DFT results

ordered Mg0.75Zn0.25O (Cmmm), biaxially strained by -2% in the (001) plane by PBEsol => minimum optical phonon frequency ω_min at the Γ point (imaginary modes negative) 163.5 cm⁻¹, average lattice thermal conductivity at 300 K 23.00 W/(m K), average lattice thermal conductivity of the isotopically pure crystal at 300 K 24.07 W/(m K)
In5Sb3Te3 (Pmm2) by PBEsol => minimum optical phonon frequency ω_min at the Γ point (imaginary modes negative) 22.81 cm⁻¹
HfGeO4 (Cmmm), biaxially strained by +1% in the (001) plane by MACE-MPA-0 (machine-learned potential) => minimum optical phonon frequency ω_min at the Γ point (imaginary modes negative) 136.7 cm⁻¹
Lu3GaInN5 (Imm2) by r2SCAN => minimum optical phonon frequency ω_min at the Γ point (imaginary modes negative) -185.2 cm⁻¹